First-principles data

crystal	symmetry	functional	result
Nb2CuS5O	No. 1	DFT-PBEsol	volume of the conventional unit cell (Z = 1) 185.0 Å³; volume per atom 20.56 Å³
SnBaSO2	No. 123	AM05	cell volume 91.06 Å³; number of formula units Z 1